When C₄H₅BrN₂O (P1̄) (at 2 GPa) is calculated with r2SCAN+D3(BJ), the orientationally averaged effective hole mass (harmonic average) is 2.603 m₀. When HfZrSr₂O₆ (Fm3̄m) (on the lattice of Sr2ZrTiO6) is calculated with HISS (remark: doubtful), the orientationally averaged effective hole mass (harmonic average) is 1.141 m₀.